When the Si<sub>1−x</sub>Ge<sub>x</sub> (x = 0.5625)/Si<sub>1−x</sub>Ge<sub>x</sub> (x = 0.40625) heterojunction on a (001) Ge substrate is calculated with HSE06 with spin–orbit coupling, the electron barrier from the first layer into the second is -0.156 eV, the hole barrier from the first layer into the second is 0.071 eV, the calculated first layer's gap is 0.699 eV and the calculated second layer's gap is 0.614 eV.